plutonium tetrafluoride in No. 69 was studied in r2SCAN+rVV10, where its net magnetization equals 0.00 μB per atom.
CaGaSiN in No. 129 was studied in DFT-r2SCAN, where its atomic volume equals 16.8 A^3/atom.